First-principles data

[r2SCAN] Ti3Gd2Ge4 (Pnma, orthorhombic): E_hull = 0.0 meV per atom, E_coh per atom = 5.03 eV per atom, N(EF) = 0.50 per eV per atom, γ_bare = 10.53 mJ/(mol K²), density = 7.25 g/cc
[r2SCAN] Hf3Pt3Zn2 (P63/mcm): E_hull = 62 meV per atom, E_coh per atom = 5.81 eV per atom, N(EF) = 0.59 per eV per atom, γ_bare = 11.20 mJ/(mol K²), density = 14.85 g/cc, formation energy with SOC = -0.921 eV per atom
[r2SCAN] Pt3Pd2Sc4 (C2/m, monoclinic): E_hull = 97 meV per atom, E_coh per atom = 5.68 eV per atom, N(EF) = 0.54 per eV per atom, γ_bare = 11.52 mJ/(mol K²), density = 10.41 g/cc, formation energy with SOC = -1.069 eV per atom
[r2SCAN+U+rVV10] NiCl6F2 (C2/m): E_hull = 159 meV per atom, N(EF) = 0.29 per eV per atom, γ_bare = 6.21 mJ/(mol K²), density = 2.82 g/cc
[r2SCAN] Mo8WV3 (Immm, orthorhombic): E_hull = 0.0 meV per atom, E_coh per atom = 5.69 eV per atom, N(EF) = 0.54 per eV per atom, γ_bare = 15.1 mJ/(mol K²), density = 10.17 g/cc, formation energy with SOC = -0.106 eV per atom
[r2SCAN] Pd5MgCeP2 (P4/mmm, tetragonal): E_hull = 0.0 meV per atom, E_coh per atom = 4.55 eV per atom, N(EF) = 0.24 per eV per atom, γ_bare = 5.13 mJ/(mol K²), density = 8.63 g/cc
[r2SCAN] La4Ni3Pt (Pmm2): E_hull = 7 meV per atom, E_coh per atom = 4.93 eV per atom, N(EF) = 0.76 per eV per atom, γ_bare = 14.40 mJ/(mol K²), density = 8.21 g/cc, formation energy with SOC = -0.504 eV per atom
[r2SCAN] Pd6Mg5Sc (P2/m, monoclinic): E_hull = 2 meV per atom, E_coh per atom = 3.85 eV per atom, N(EF) = 0.42 per eV per atom, γ_bare = 12.0 mJ/(mol K²), density = 6.91 g/cc